Experimentally, GaSb0.75As0.25 (alloy, F-43m) has a band gap of 0.68 eV (polycrystal, 300 K, optical). We ran HSE06 hybrid DFT on ordered GaSb0.75As0.25 [No. 186] and found that its calculated band gap is 0.73 eV.